Simulation summary

| crystal | space group | system | method | remark | result |
|---|---|---|---|---|---|
| C₁₄H₁₄BrNO₂ | Cc | - | r²SCAN+rVV10 | - | N 2p electron count per atom (filled states) 3.4; centroid of the occupied N 2p PDOS (E_VBM = 0) -5.31 eV; Br 4p electron count per atom (filled states) 5.1; centroid of the occupied Br 4p PDOS (E_VBM = 0) -1.27 eV |
| In₂NAs | R3m | - | r2SCAN | - | mass density 6.138 g/cc; average nearest-neighbor distance 2.299 Å; unit-cell parameter a 3.891 Å; unit-cell parameter c 19.72 Å; average nearest-neighbor distance at the 4-coordinate As site 2.569 Å |
| CuCrF₆ | P1̄ | - | r²SCAN+U | - | avg. Bader vol. (Cu) 8.7 Å³; avg. Bader vol. (Cr) 6.4 Å³; avg. Bader vol. (F) 13.1 Å³ |
| Sr₂NiAuN | P4/mmm | - | r2SCAN | - | density of states at the Fermi level 0.46 per eV per atom |
| CsAgCu2Se2 | C2/m | - | r²SCAN+rVV10 shifted to the HSE06 gap | - | long-wavelength refractive index 2.25; high-frequency relative permittivity 5.07; n(589 nm) 2.45; zero-frequency electronic birefringence Δn(0) 0.173; birefringence (λ = 589 nm) 0.348; E_onset (direct absorption, α = 1/μm) 2.68 eV |
| Sc4IrNi2Zn | R-3m | - | TM | - | density of electronic states g(E) within roughly 0.4 eV on either side of the Fermi level 0.641 states/eV per atom |
| CaAl₄S₇ | Pmn2₁ | V_Ca center | r²SCAN with HSE06 band edges | further charges may be stable | zero-phonon line (ZPL) for electron capture at q = -1 2.85 eV; reorganisation energy λ for electron capture by a centre of charge -1 0.40 eV; average phonon energy for electron capture in charge state -1 48 meV; S (Huang–Rhys, lower bound) for e⁻ capture at q = -1 8.2; classical nonradiative multiphonon (NMP) barrier for electron capture in charge state -1 3.78 eV; emission peak energy for radiative electron capture in charge state -1 2.45 eV |
| ordered InP₀.₂₅As₀.₇₅ | Amm2 | - | r2SCAN | - | average volume per atom 27.8 Å3/atom |
| wurtzite zinc telluride | P6₃mc | - | HSE06 with spin-orbit coupling | - | HSE06 Rashba fraction of the CBM spin texture 100 %; fraction of the CBM spin texture along a single axis (HSE06) 50 %; overall weight of one spin axis in the CB-edge spin texture with the HSE06 hybrid functional 50 %; valence-band-edge valley splitting calculated with HSE06 0.000 meV; direct–fundamental bandgap difference ΔE_g in HSE06 with SOC 0.00 eV |
| Ag₂Au₅Sb | Cmmm | - | r2SCAN | - | Ag 4d PDOS at E_F (states/eV/Ag atom) 0.047; Au 5d PDOS at E_F (states/eV/Au atom) 0.087; Sb 5s PDOS at E_F (states/eV/Sb atom) 0.041; Sb 5p PDOS at E_F (states/eV/Sb atom) 0.56 |
| Fm-3m GeTe(100) on Ia-3 Dy2O3(110) | - | - | r²SCAN+rVV10 with HSE06 band edges | 4f levels left out | VBM of GeTe relative to Dy₂O₃ 3.56 eV; CBM of GeTe relative to Dy₂O₃ -1.65 eV |
| MgAg₆Ga₈ | R3̄ | - | r2SCAN | - | formation energy per atom 0.02 eV per atom |